First-principles data

[r2SCAN] Ta2Pd3S8 (Pbam, No. 55): Pd phonon band center = 165 1/cm, Ta phonon band center = 146 1/cm, S phonon band center = 287 1/cm
[r2SCAN+U] Zn3Fe8GaO16 (Pm, No. 6): Zn phonon band center = 183 1/cm, Fe phonon band center = 242 1/cm, Ga phonon band center = 238 1/cm, O phonon band center = 441 1/cm
[r2SCAN+U] K2Co(H2P2O7)2·2H2O (P-1, No. 2): K phonon band center = 104 1/cm, Co phonon band center = 202 1/cm, H phonon band center = 1631 1/cm, P phonon band center = 633 1/cm, O phonon band center = 497 1/cm
[r2SCAN] NiPd2Te2 (Ibam, No. 72): Ni phonon band center = 174 1/cm, Pd phonon band center = 98 1/cm, Te phonon band center = 122 1/cm
[r2SCAN] Li2SeO4·H2O (P21): Li phonon band center = 418 1/cm, H phonon band center = 1683 1/cm, Se phonon band center = 335 1/cm, O phonon band center = 433 1/cm
[r2SCAN+U] NiTaO4 (P2/c): Ni phonon band center = 290 1/cm, Ta phonon band center = 160 1/cm, O phonon band center = 455 1/cm
[r2SCAN] CoGe2 (Cmce): Co phonon band center = 205 1/cm, Ge phonon band center = 170 1/cm
[r2SCAN+U] Fe6O7F5 (C2, No. 5): Fe phonon band center = 258 1/cm, O phonon band center = 443 1/cm, F phonon band center = 293 1/cm
[r2SCAN+U+rVV10] CrRhBr6 (C2, No. 5): Cr phonon band center = 235 1/cm, Rh phonon band center = 196 1/cm, Br phonon band center = 132 1/cm
[r2SCAN+rVV10] CsEr2Ag3Te5 (Cmcm, No. 63): Cs phonon band center = 60 1/cm, Ag phonon band center = 77 1/cm, Er phonon band center = 85 1/cm, Te phonon band center = 104 1/cm
[r2SCAN] CaFe4Al8 (I4/mmm, No. 139): Ca phonon band center = 210 1/cm, Fe phonon band center = 213 1/cm, Al phonon band center = 269 1/cm
[r2SCAN] CuVO3F (P-1, No. 2): Cu phonon band center = 202 1/cm, V phonon band center = 365 1/cm, O phonon band center = 455 1/cm, F phonon band center = 297 1/cm
[r2SCAN+rVV10] stannite Ag2ZnSnTe4: Ag phonon band center = 83 1/cm, Zn phonon band center = 129 1/cm, Sn phonon band center = 126 1/cm, Te phonon band center = 108 1/cm
[r2SCAN+rVV10] CuGaTe2 (R3m): average phonon wavenumber = 128 1/cm, T_D derived from the average phonon frequency = 246 K, largest gap in the vibrational density of states (VDOS) = 29 1/cm, E_ZPE = 23.9 meV atom⁻¹, mass-specific isochoric heat capacity at 298 K = 0.247 kJ/(kg K); vs experiment: CuGaTe2 (chalcopyrite, I-42d): Debye temperature 183 K
[r2SCAN] Sr4PbO5 (I4, No. 79): Sr phonon band center = 141 1/cm, Pb phonon band center = 77 1/cm, O phonon band center = 290 1/cm
[r2SCAN+rVV10] W3MoSe8 (P-6m2): W phonon band center = 168 1/cm, Mo phonon band center = 235 1/cm, Se phonon band center = 198 1/cm
[r2SCAN+rVV10] Cs2BeTe2 (Ibam, No. 72): Cs phonon band center = 56 1/cm, Be phonon band center = 363 1/cm, Te phonon band center = 87 1/cm
[r2SCAN+U] NiV2O6 (C2/m): Ni phonon band center = 189 1/cm, V phonon band center = 384 1/cm, O phonon band center = 450 1/cm